DFT results

- PdBrCl (C2): r2SCAN+rVV10 magnetic moment per formula unit 0.00 μB
- Sc2N (R-3m): PBEsol magnetic moment 0.00 μB per formula unit
- SbSBr (Pnma): r2SCAN+rVV10 total magnetic moment per formula unit 0.00 μB
- SBr4 (Fdd2): r2SCAN+rVV10 net magnetic moment 0.00 μB/formula unit
- YURh4B4C2 (Cmmm): PBEsol+SOC (remark: another spin order may be lower) magnetic moment 1.10 μB/formula unit
- HAsO3 (C2/c): r2SCAN+D4 magnetic moment 0.00 μB per formula unit
- PtSi2 (Pnnm): r2SCAN magnetic moment per formula unit 0.00 μB
- Ba24CoV7O40 (Imm2): r2SCAN+U (remark: the magnetic order is undecided) net magnetic moment per f.u. 8.00 μB
- Li9B6As (P63/mcm): r2SCAN+rVV10 net moment per formula unit 0.00 μB
- FeSn2F7 (Cmcm): r2SCAN+U+rVV10 total magnetic moment 0.00 μB/formula unit
- NaRhF6 (R-3): MVS (remark: other calculations of this phase find no net moment) total magnetic moment 2.00 μB per formula unit
- Mn5Se8 (C2/m): r2SCAN (remark: another spin order may be lower) magnetic moment 2.59 μB per formula unit
- CeCuSeTe (R-3m): LDA (remark: another spin order may be lower) net moment per formula unit 0.91 μB
- spinel MnIn2O4: r2SCAN+U magnetic moment 0.00 μB per formula unit
- wolframite-type MnMoO4 (P2/c): BLYP (remark: in its own antiferromagnetic order) total spin moment per formula unit 0.00 μB
- AlB2-type UB2: r2SCAN (remark: the magnetic order is undecided) total magnetic moment 1.20 μB per formula unit